First-principles data

NiAu3Zn in Cmcm, orthorhombic by DFT (r2SCAN) -> reflectance (450 nm) 59 %, reflectance (550 nm) 61 %, reflectance (633 nm) 60 %, reflectance (650 nm) 61 %
LaMg2Bi2 in Cmcm, orthorhombic by r2SCAN+rVV10 -> reflectance (450 nm) 52 %, reflectance (550 nm) 55 %, reflectance (633 nm) 53 %, reflectance (650 nm) 52 %
Sc3PdSn3 in C2/m by DFT (r2SCAN) -> reflectance (450 nm) 45 %, reflectance (550 nm) 45 %, reflectance (633 nm) 46 %, reflectance (650 nm) 47 %
HoHg3 in P6_3/mmc, hexagonal by DFT (r2SCAN) -> reflectance (450 nm) 60 %, reflectance (550 nm) 66 %, reflectance (633 nm) 73 %, reflectance (650 nm) 74 %
La2YMg6 in P6/mmm, hexagonal by DFT (r2SCAN) -> reflectance (450 nm) 65 %, reflectance (550 nm) 70 %, reflectance (633 nm) 66 %, reflectance (650 nm) 66 %
Sc2SnSe in Pmmn, orthorhombic by DFT (r2SCAN) -> reflectance (450 nm) 43 %, reflectance (550 nm) 46 %, reflectance (633 nm) 47 %, reflectance (650 nm) 47 %
Hf4Ir3Pd in Pm, monoclinic by DFT (r2SCAN) -> reflectance (450 nm) 48 %, reflectance (550 nm) 46 %, reflectance (633 nm) 46 %, reflectance (650 nm) 46 %
Ca2YScTe4 in P2/m, monoclinic by r2SCAN+rVV10 -> reflectance (450 nm) 22 %, reflectance (550 nm) 14 %, reflectance (633 nm) 12 %, reflectance (650 nm) 12 %
HfPd8Zn2 in C2/m, monoclinic by DFT (r2SCAN) -> reflectance (450 nm) 54 %, reflectance (550 nm) 57 %, reflectance (633 nm) 59 %, reflectance (650 nm) 59 %
Co5Pd in Cmmm, orthorhombic by DFT (r2SCAN) -> reflectance (450 nm) 64 %, reflectance (550 nm) 63 %, reflectance (633 nm) 66 %, reflectance (650 nm) 66 %
FeCo2Ir in P4/mmm by DFT (r2SCAN) -> reflectance (450 nm) 61 %, reflectance (550 nm) 64 %, reflectance (633 nm) 66 %, reflectance (650 nm) 66 %
YAu3 in P6_3/mmc, hexagonal by DFT (r2SCAN) -> reflectance (450 nm) 41 %, reflectance (550 nm) 61 %, reflectance (633 nm) 73 %, reflectance (650 nm) 74 %
Cu5Au4 in P-1, triclinic by DFT (r2SCAN) -> reflectance (450 nm) 53 %, reflectance (550 nm) 62 %, reflectance (633 nm) 68 %, reflectance (650 nm) 70 %
Ba2Ga3Sn in Fmmm, orthorhombic by DFT (r2SCAN) -> reflectance (450 nm) 42 %, reflectance (550 nm) 39 %, reflectance (633 nm) 49 %, reflectance (650 nm) 50 %
TiNb4Mo in P-3m1, trigonal by DFT (r2SCAN) -> reflectance (450 nm) 56 %, reflectance (550 nm) 56 %, reflectance (633 nm) 57 %, reflectance (650 nm) 58 %
Sr2Pd3Ga4Sn in P-4m2 by DFT (r2SCAN) -> reflectance (450 nm) 51 %, reflectance (550 nm) 62 %, reflectance (633 nm) 61 %, reflectance (650 nm) 62 %
Pt9Cu2Au in P4/mmm, tetragonal by DFT (r2SCAN) -> reflectance (450 nm) 67 %, reflectance (550 nm) 74 %, reflectance (633 nm) 74 %, reflectance (650 nm) 74 %
Fe3GeTe2 (iron germanium telluride) in P6_3/mmc, hexagonal by r2SCAN+rVV10 -> reflectance (450 nm) 40 %, reflectance (550 nm) 52 %, reflectance (633 nm) 49 %, reflectance (650 nm) 50 %
MgZr2Ir2 in P4/mbm, tetragonal by DFT (r2SCAN) -> reflectance (450 nm) 51 %, reflectance (550 nm) 47 %, reflectance (633 nm) 46 %, reflectance (650 nm) 47 %
Hg·NH3 in Aem2, orthorhombic by r2SCAN+rVV10 -> reflectance (450 nm) 51 %, reflectance (550 nm) 38 %, reflectance (633 nm) 32 %, reflectance (650 nm) 30 %
BaMg2Au in Cmcm, orthorhombic by DFT (r2SCAN) -> reflectance (450 nm) 68 %, reflectance (550 nm) 54 %, reflectance (633 nm) 54 %, reflectance (650 nm) 55 %
V2Ni9Cu in P4/mmm, tetragonal by DFT (r2SCAN) -> reflectance (450 nm) 69 %, reflectance (550 nm) 71 %, reflectance (633 nm) 70 %, reflectance (650 nm) 70 %
NbPt2 in Immm, orthorhombic by DFT (r2SCAN) -> reflectance (450 nm) 54 %, reflectance (550 nm) 53 %, reflectance (633 nm) 57 %, reflectance (650 nm) 58 %
SrCaPtAu in F-43m, cubic by DFT (r2SCAN) -> reflectance (450 nm) 51 %, reflectance (550 nm) 57 %, reflectance (633 nm) 54 %, reflectance (650 nm) 53 %